Crystal & Space group & Functional & Remark & Result \\
\hline
Au6GaSb2 & C2/m & r²SCAN & - & average Bader charge of Au -0.32 e; average Bader charge of Ga 0.74 e; average Bader charge of Sb 0.59 e \\
amorphous S-Ge-Si (21 at.% Ge and 18 at.% Si, balance S) & - & r2SCAN+rVV10 & a learned potential made the glass & isochoric specific heat capacity from harmonic phonons at 100 K 0.297 kJ/(kg K); isochoric specific heat capacity from harmonic phonons at 150 K 0.395 kJ/(kg K); isochoric specific heat capacity from harmonic phonons at 200 K 0.462 kJ/(kg K); isochoric specific heat capacity from harmonic phonons at 250 K 0.506 kJ/(kg K); isochoric specific heat capacity from harmonic phonons at 300 K 0.535 kJ/(kg K); isochoric specific heat capacity from harmonic phonons at 400 K 0.570 kJ/(kg K) \\
PbCdSn2Sb4 & I-4 & r2SCAN+SOC & - & electronic DOS in a window of about ±0.2 eV centered on the Fermi energy 0.342 states/eV per atom \\
BaZnAm2S5 & I4/mcm & r²SCAN & - & Ba 5p electron count per atom (filled states) 6.0; Ba 5p-band center vs. EF (occupied states) -12.55 eV; Zn 3d electron count per atom (filled states) 10; Zn 3d-band center vs. EF (occupied states) -6.83 eV; Am 6d electron count per atom (filled states) 2.0; Am 5f electron count per atom (filled states) 6.4 \\